Calculated properties

At the r2SCAN level, Ag$_{3}$(AsO$_{4}$)$_{2}$ [#14] shows an elastic stiffness constant C$_{11}$ of 116 GPa, an elastic stiffness constant C$_{12}$ of 56.8 GPa, an elastic stiffness constant C$_{13}$ of 58.2 GPa, an elastic stiffness constant C$_{22}$ of 99.6 GPa, an elastic stiffness constant C$_{23}$ of 59.4 GPa and an elastic stiffness constant C$_{33}$ of 105 GPa.
At the r2SCAN level, olivine-type LiScGeO$_{4}$ shows a rigidity modulus of 62.7 GPa, a tensile modulus of 157 GPa, a negative ratio of transverse to axial strain of 0.25, a volumetric mass density of 3.95 g/cm³, a bulk modulus −V(∂P/∂V) of 104 GPa and an elastic anisotropy (universal index) of 0.09.